DFT results

compound & space group & theory & cell volume per atom [Å³/atom] \\
\hline
Ba$_3$CaTe$_3$Se & Amm2 & PBEsol & 37.7 \\